DFT results

Crystal; Space group; Functional; Magneto-crystalline anisotropy energy E_MCA [meV per magnetic atom]; Magnetic polarization J (spin only) [T]
Mg15Mn; P-6m2; r²SCAN + spin-orbit coupling; -0.034; 0.14